formula & symmetry & theory & unscreened plasma frequency [eV] & RMS Fermi velocity [×10⁵ m/s] & ρ0 × λ [×10⁻¹⁶ Ω m²] & minimum plasma frequency [eV] & maximum Drude plasma frequency [eV] & resistivity scaling figure of merit ρλ for the best axis [×10⁻¹⁶ Ω m²] \\
\hline
BaMn2Al9 & P6/mmm & r2SCAN meta-GGA & 3.44 & 5.79 & 25.2 & 3.19 & 3.91 & 20.1 \\